DFT results

Task: estimate the r²SCAN result for orthorhombic Cd1 Li2 O4 Si1 in Pmn2<sub>1</sub> (at 300 kelvin).
Answer: median mean free path of heat carriers 72 nm, median heat-carrier speed 2.6 km/s and median lifetime of heat-carrying phonons 22 ps

Task: estimate the r²SCAN result for Au<sub>5</sub>Sn/GaN (000-1).
Answer: interface energy E<sub>int</sub> 0.84 J/m^2

Task: estimate the HSE result for orthorhombic La1 Mn1 N3 in Cmcm.
Answer: calculated direct gap E<sub>g</sub>^dir 0.74 eV

Task: estimate the OFR2 result for tetragonal As1 La1 Ni1 Rh1 Sn1 in P4/nmm.
Answer: N(E) within ~0.2 eV of E<sub>F</sub> 0.613 states/eV per atom

Task: estimate the HSE06+D3(BJ) result for trigonal Se3 Ta1 Te1 W1 in P3m1.
Answer: N(E) within ~0.2 eV of E<sub>F</sub> 0.433 states/eV per atom

Q: What does r²SCAN give for RbZn4P2Bi in R-3m (on the lattice of RbCd4P2Bi)?
A: The calculated band gap is 0.00 eV.

Q: What does r²SCAN give for hexagonal Ga1 In1 O5 Zn2 in P6<sub>3</sub>/mmc?
A: The E_above_hull is 16 meV per atom, the cohesion energy is 4.31 eV/atom and the density is 6.22 g/cm3.

Task: estimate the r²SCAN+U, at 300 K with vibrations result for monoclinic Gd1 Mo1 O6 Sr2 in P2<sub>1</sub>/c.
Answer: r2SCAN+U volume at 300 K including vibrational effects 14.31 Å3/atom

Task: estimate the r²SCAN+rVV10 result for monoclinic Cs3 P5 S18 Zr2 in Cc.
Answer: E_above_hull 0.0 meV per atom, cohesion energy 4.07 eV/atom and density 2.77 g/cm3

Q: What does r²SCAN with HSE06 band edges give for a substitutional P impurity at the Si site in chalcopyrite ZnSiAs<sub>2</sub>?
A: The zero-phonon transition energy for hole capture by the q = 0 defect is 1.22 eV, the relaxation energy for hole capture in charge state 0 is 0.18 eV, the average phonon energy for hole capture in charge state 0 is 28 meV, the lower bound on the Huang–Rhys factor S for hole capture in charge state 0 is 6.6, the classical activation energy for non-radiative capture of a hole by the defect with charge 0 is 1.49 eV and the emission peak energy for radiative hole capture in charge state 0 is 1.04 eV.

Q: What does r²SCAN+rVV10 give for trigonal Cl6 Li2 Te1 in P-31m?
A: The bulk/shear modulus ratio is 1.69, the longitudinal wave velocity is 3.27 km/s, the transverse sound velocity is 1.88 km/s, the average sound velocity is 2.09 km/s, the Debye temperature is 219 K and the minimum lattice thermal conductivity κ<sub>min</sub> is 0.48 W/(m·K).

Task: estimate the r²SCAN+D4 result for GaSeI in R3m.
Answer: cell volume per atom 30.1 Å3/atom

Q: What does r²SCAN give for monoclinic Al1 Au2 Cu1 Zn1 in P2<sub>1</sub>/m?
A: The principal EFG component V<sub>zz</sub> at the Cu site is -0.42 ×10²¹ V/m², the asymmetry parameter of the electric field gradient at Cu is 0.41, the modulus of the copper nuclear quadrupole coupling e²Qq/h is 2.22 MHz, the position of the highest-frequency peak in the copper NQR spectrum is 1.14 MHz, the principal EFG component V<sub>zz</sub> at the Zn site is 4.46 ×10²¹ V/m² and the asymmetry parameter of the electric field gradient at Zn is 0.26.

Task: estimate the GW (G0W0@r²SCAN) result for orthorhombic Ba1 Ca1 P2 Zn1 in Cmc2<sub>1</sub>.
Answer: calculated direct gap E<sub>g</sub>^dir 1.57 eV, Z(VBM) 0.76, quasiparticle renormalization factor Z at the CBM 0.78, calculated E<sub>g</sub> (with SOC) 1.42 eV and calculated minimum vertical band gap in the presence of SOC 1.57 eV

Q: What does r²SCAN with spin–orbit coupling give for positive charge carriers (holes) in monoclinic In1 O9 P3 in Cc (remark: The holes are so heavy that they may hop rather than move in bands, which the calculation assumes)?
A: The Seebeck coefficient S at T = 900 K and doping concentration 1e+18 cm⁻³ is 837 uV/K, the Seebeck coefficient S at T = 900 K and doping concentration 1e+19 cm⁻³ is 639 uV/K, the Seebeck coefficient S at T = 900 K and doping concentration 1e+20 cm⁻³ is 441 uV/K and the Seebeck coefficient S at T = 900 K and doping concentration 1e+21 cm⁻³ is 243 uV/K.

Task: estimate the r²SCAN with HSE06 band edges result for WGe<sub>2</sub>/GaP (001) (remark: this method failed a lab check: a barrier's change between two contacts on one III–V crystal; this method failed a lab check: a barrier's change between two nitrides or other such compounds on Si or Ge).
Answer: Schottky barrier to the conduction band 0.88 eV and Schottky barrier to the valence band 1.36 eV

Task: estimate the r²SCAN+rVV10 result for tetragonal O1 S1 Sb2 Sr5 in P4/mmm.
Answer: linear pressure coefficient of E<sub>g</sub> -42.0 meV/GPa, calculated dE_g/d ln V 1.95 eV, calculated volume deformation potential of the minimum direct band gap 1.95 eV and inverse volume compressibility 46.3 GPa

Q: What does r²SCAN+rVV10 give for orthorhombic As1 S4 Tl3 in Pnma?
A: The vibrational free energy F<sub>vib</sub> at T = 50 K is 25 meV per atom, the vibrational free energy F<sub>vib</sub> at T = 100 K is 16 meV per atom, the vibrational free energy F<sub>vib</sub> at T = 200 K is -14 meV per atom, the vibrational free energy F<sub>vib</sub> at T = 298 K is -54 meV per atom, the vibrational free energy F<sub>vib</sub> at T = 600 K is -222 meV per atom and the vibrational free energy F<sub>vib</sub> at T = 1000 K is -503 meV per atom.

Q: What does PBEsol+DMFT give for a tetragonal B2 Mo2 Ta1(100) slab in P4/mbm (6.1 Å slab)?
A: The largest local d moment surviving at long times in the paramagnet is 0.145 μB, the instantaneous d-shell moment (maximum over sites) is 1.763 μB and the QP mass enhancement is 1.068.

Q: What does PBEsol+DMFT at 600 K with a fixed double counting give for monoclinic Cr2 Ge2 Ti1 Zr1 in P2<sub>1</sub>/m (double counting: fixed, bands: pbesol, kelvin: 600)?
A: The percentage of magnetic-ion-derived states at the poorer edge of the DMFT gap E<sub>g</sub>, reported as 0 if E<sub>g</sub> is zero or set by a wide band is 0.00 %.

Q: What does r²SCAN give for L10 TiGa in P4/mmm?
A: The second-order elastic constant C<sub>11</sub> is 221 GPa, the second-order elastic constant C<sub>12</sub> is 69.4 GPa, the second-order elastic constant C<sub>13</sub> is 90.5 GPa, the second-order elastic constant C<sub>33</sub> is 207 GPa, the second-order elastic constant C<sub>44</sub> is 118 GPa and the second-order elastic constant C<sub>66</sub> is 57.6 GPa.

Task: estimate the r²SCAN result for α-Y2Si2O7 in P-1.
Answer: rate of change of the top mode's frequency with pressure 3.9 cm-1/GPa, Grueneisen coefficient of the highest-lying vibrational mode 0.51, smallest Gruneisen parameter of phonon modes at 50 cm-1 and above -3.2 and K<sub>0</sub> 135 GPa
In experiments on Y2Si2O7 (γ, P21/c), the bulk modulus is 112 GPa (ceramic).

Q: What does r²SCAN give for cubic Rh1 V2 in Fd-3m (lattice parameters set to Fe<sub>2</sub>Rh values)?
A: The N(E) within ~0.2 eV of E<sub>F</sub> is 0.488 states/eV per atom.

Q: What does HSE06 with spin–orbit coupling give for positive charge carriers (holes) in monoclinic In1 Sb1 Se4 in P2/m?
A: The highest power factor normalised by the relaxation time at 300 K is 11 ×10¹⁰ W/(m K² s), the highest power factor normalised by the relaxation time at 600 K is 29 ×10¹⁰ W/(m K² s) and the highest power factor normalised by the relaxation time at 900 K is 46 ×10¹⁰ W/(m K² s).